Computed values

| crystal | space group | theory | result |
|---|---|---|---|
| ordered CuSe₀.₇₅S₀.₂₅ | P6₃/mmc | r2SCAN+rVV10 | unit-cell volume (48 atoms) 896.6 Å³ |
| Cr2AlC MAX phase | P63/mmc | DFT-r2SCAN | unit-cell volume (Z = 2) 87.13 Å³ |
| H4Pb2CuO4BrCl | P4mm | SevenNet-0 (machine-learned potential) | unit cell volume 207.1 Å³; number of atoms in the cell 13 |
| As₃InZn₄ | P4/mmm | DFT-PBEsol | volume of the unit cell (8 atoms) 161.9 Å³ |